Calculated properties

Task: estimate the DFT-r2SCAN result for zinc blende aluminum nitride.
Answer: unit cell volume 83.44 Å³, number of formula units Z 4 and volume per atom 10.43 Å³

Task: estimate the DFT-PBEsol result for Ag8Tl [I4/mmm].
Answer: unit cell volume (Z = 2) 313.7 Å³

Q: What does DFT-PBEsol give for CuPt [P-6m2]?
A: The cell volume V is 26.89 Å³, the number of atoms in the cell is 2 and the volume per atom is 13.45 Å³.

Task: estimate the DFT-HSE06 result for chalcopyrite CuAlS2 [I-42d].
Answer: cell volume 297.9 Å³ and number of atoms in the cell 16

Q: What does DFT-r2SCAN give for IrAl6Si2 [P-62m]?
A: The volume of the unit cell is 143.2 Å³, the number of formula units Z is 1 and the volume per atom is 15.92 Å³.

Q: What does rev-vdW-DF2 give for NiCoS2 [P-4m2]?
A: The unit-cell volume (4 atoms) is 63.40 Å³.

Q: What does Stillinger-Weber (force field) give for Cd5S3Se2 [I-4m2]?
A: The unit cell volume is 519.0 Å³ and the number of formula units Z is 2.

Task: estimate the r2SCAN+SOC result for TaNbV4 [F-43m].
Answer: unit cell volume 359.7 Å³ and number of formula units Z 4

Task: estimate the DFT-PBEsol result for Li6NI3 [P-3m1].
Answer: cell volume 192.7 Å³ and number of formula units Z 1

Q: What does rVV10 give for ordered Hf0.75Ti0.25Te2 [R-3m]?
A: The volume of the conventional unit cell (hexagonal axes) is 1130 Å³, the number of atoms in the cell is 36 and the volume per atom is 31.39 Å³.

Q: What does MACE-MPA-0 (machine-learned potential) give for VMoWS4 [Cm] (remark: not the ground state)?
A: The volume of the conventional unit cell (Z = 2) is 223.4 Å³.

Task: estimate the DFT-r2SCAN result for Ba3Y2Zr2Si16N28 [Cmm2].
Answer: unit cell volume (102 atoms) 1212 Å³